LiSr2ReN4 [P21/m, No. 11]
functional: r2SCAN shifted to the HSE06 gap
static index of refraction (electronic only): 2.34
electronic dielectric constant: 5.48
RI at 589 nm: 2.46
long-wavelength Δn: 0.062
birefringence (λ = 589 nm): 0.073
Abbe number (ν_d): 14

GaAlTeS [P3m1, No. 156]
functional: r2SCAN+rVV10 shifted to the HSE06 gap
static index of refraction (electronic only): 2.69
electronic dielectric constant: 7.25
RI at 589 nm: 2.97
long-wavelength Δn: 0.143
birefringence (λ = 589 nm): 0.086
direct optical absorption onset E_onset at 1 μm⁻¹: 1.95 eV

Ba2AuO3 [Cmcm, No. 63]
functional: r2SCAN shifted to the HSE06 gap
static index of refraction (electronic only): 2.19
electronic dielectric constant: 4.80
RI at 589 nm: 2.29
long-wavelength Δn: 0.103
birefringence (λ = 589 nm): 0.095
Abbe number (ν_d): 16

Sr5As2OS [P4/mmm, No. 123]
functional: r2SCAN+rVV10 shifted to the HSE06 gap
static index of refraction (electronic only): 2.46
electronic dielectric constant: 6.06
RI at 589 nm: 2.78
long-wavelength Δn: 0.028
birefringence (λ = 589 nm): 0.064
direct optical absorption onset E_onset at 1 μm⁻¹: 1.84 eV

C13H8Cu2N2O5 [C2/c, No. 15]
functional: r2SCAN+rVV10 shifted to the HSE06 gap
static index of refraction (electronic only): 1.78
electronic dielectric constant: 3.17
RI at 589 nm: 1.83
long-wavelength Δn: 0.197
birefringence (λ = 589 nm): 0.218
Abbe number (ν_d): 20

Cs2Rb2HgP2 [R-3m, No. 166]
functional: r2SCAN+rVV10 shifted to the HSE06 gap
static index of refraction (electronic only): 2.29
electronic dielectric constant: 5.26
RI at 589 nm: 2.76
long-wavelength Δn: 0.474
birefringence (λ = 589 nm): 0.844
direct optical absorption onset E_onset at 1 μm⁻¹: 2.31 eV

Rb3CuCl5 [Ibam, No. 72]
functional: r2SCAN+rVV10 shifted to the HSE06 gap
static index of refraction (electronic only): 1.66
electronic dielectric constant: 2.75
RI at 589 nm: 1.74
long-wavelength Δn: 0.041
birefringence (λ = 589 nm): 0.065
direct optical absorption onset E_onset at 1 μm⁻¹: 2.34 eV

C16H10Br2F4N6O2 [P-1, No. 2]
functional: r2SCAN+rVV10 shifted to the HSE06 gap
static index of refraction (electronic only): 1.76
electronic dielectric constant: 3.11
RI at 589 nm: 1.80
long-wavelength Δn: 0.390
birefringence (λ = 589 nm): 0.429
Abbe number (ν_d): 26

Al3CrS6 [R3, No. 146]
functional: r2SCAN shifted to the HSE06 gap
static index of refraction (electronic only): 2.59
electronic dielectric constant: 6.72
RI at 589 nm: 2.76
long-wavelength Δn: 0.071
birefringence (λ = 589 nm): 0.098
Abbe number (ν_d): 11

Fr3TeF8 [I-42m, No. 121]
functional: r2SCAN shifted to the HSE06 gap
static index of refraction (electronic only): 1.71
electronic dielectric constant: 2.93
RI at 589 nm: 1.54
long-wavelength Δn: 0.052
birefringence (λ = 589 nm): 0.045
direct optical absorption onset E_onset at 1 μm⁻¹: 1.50 eV

PbBe2(BO3)2 [P-1, No. 2]
functional: r2SCAN shifted to the HSE06 gap + spin-orbit coupling
static index of refraction (electronic only): 1.84
electronic dielectric constant: 3.40
RI at 589 nm: 1.88
long-wavelength Δn: 0.053
birefringence (λ = 589 nm): 0.056
Abbe number (ν_d): 34

KNa2PSe4 [P-421c]
functional: r2SCAN+rVV10 shifted to the HSE06 gap
static index of refraction (electronic only): 2.17
electronic dielectric constant: 4.73
RI at 589 nm: 2.28
long-wavelength Δn: 0.040
birefringence (λ = 589 nm): 0.047
direct optical absorption onset E_onset at 1 μm⁻¹: 3.21 eV

Nb2OF8 [P2/c, No. 13]
functional: r2SCAN+rVV10 shifted to the HSE06 gap
static index of refraction (electronic only): 1.66
electronic dielectric constant: 2.74
RI at 589 nm: 1.68
long-wavelength Δn: 0.098
birefringence (λ = 589 nm): 0.108
Abbe number (ν_d): 44

palmierite-type Ba3V2O8
functional: r2SCAN shifted to the HSE06 gap
static index of refraction (electronic only): 1.96
electronic dielectric constant: 3.83
RI at 589 nm: 2.00
long-wavelength Δn: 0.023
birefringence (λ = 589 nm): 0.024
Abbe number (ν_d): 34

Cs2CaZnF6 [P-3m1]
functional: r2SCAN shifted to the HSE06 gap
static index of refraction (electronic only): 1.46
electronic dielectric constant: 2.12
RI at 589 nm: 1.46
long-wavelength Δn: 0.018
birefringence (λ = 589 nm): 0.019
Abbe number (ν_d): 88

Cs3Sn2Br4Cl3 [Immm]
functional: r2SCAN+rVV10 shifted to the HSE06 gap
static index of refraction (electronic only): 2.14
electronic dielectric constant: 4.60
RI at 589 nm: 2.39
long-wavelength Δn: 0.337
birefringence (λ = 589 nm): 0.578
direct optical absorption onset E_onset at 1 μm⁻¹: 1.42 eV

C26H22Br2N2O2 [P-1, No. 2]
functional: r2SCAN+rVV10 shifted to the HSE06 gap
static index of refraction (electronic only): 1.90
electronic dielectric constant: 3.60
RI at 589 nm: 2.00
long-wavelength Δn: 0.366
birefringence (λ = 589 nm): 0.424
Abbe number (ν_d): 8.9

ZnIn3AsTe4 [P1]
functional: r2SCAN+rVV10 shifted to the HSE06 gap
static index of refraction (electronic only): 3.03
electronic dielectric constant: 9.16
RI at 589 nm: 3.59
long-wavelength Δn: 0.045
birefringence (λ = 589 nm): 0.083
direct optical absorption onset E_onset at 1 μm⁻¹: 1.53 eV

RaPb2P2 [R-3m, No. 166]
functional: r2SCAN+rVV10 shifted to the HSE06 gap
static index of refraction (electronic only): 3.76
electronic dielectric constant: 14.1
RI at 589 nm: 4.45
long-wavelength Δn: 0.218
birefringence (λ = 589 nm): 1.029
direct optical absorption onset E_onset at 1 μm⁻¹: 0.91 eV

BaLaON [Pmc21, No. 26]
functional: r2SCAN shifted to the HSE06 gap
static index of refraction (electronic only): 2.24
electronic dielectric constant: 5.03
RI at 589 nm: 2.42
long-wavelength Δn: 0.091
birefringence (λ = 589 nm): 0.133
direct optical absorption onset E_onset at 1 μm⁻¹: 2.51 eV

KNaBeH4 [P63]
functional: r2SCAN shifted to the HSE06 gap
static index of refraction (electronic only): 1.58
electronic dielectric constant: 2.50
RI at 589 nm: 1.61
long-wavelength Δn: 0.004
birefringence (λ = 589 nm): 0.005
Abbe number (ν_d): 29

perovskite KTaO3
functional: r2SCAN shifted to the HSE06 gap
static index of refraction (electronic only): 2.11
electronic dielectric constant: 4.45
RI at 589 nm: 2.18
Abbe number (ν_d): 22
direct optical absorption onset E_onset at 1 μm⁻¹: 4.26 eV
calculated E_onset − E_g: 0.68 eV
lab value: refractive index 2.24 (cubic perovskite, at 633 nm, 298 K), electronic permittivity 4.592

C14H20N2O3 [C2, No. 5]
functional: r2SCAN+rVV10 shifted to the HSE06 gap
static index of refraction (electronic only): 1.71
electronic dielectric constant: 2.93
RI at 589 nm: 1.75
long-wavelength Δn: 0.193
birefringence (λ = 589 nm): 0.219
Abbe number (ν_d): 30

KCu2InCl8 [P-1, No. 2]
functional: r2SCAN+rVV10 shifted to the HSE06 gap
static index of refraction (electronic only): 1.77
electronic dielectric constant: 3.13
RI at 589 nm: 1.83
long-wavelength Δn: 0.179
birefringence (λ = 589 nm): 0.235
Abbe number (ν_d): 14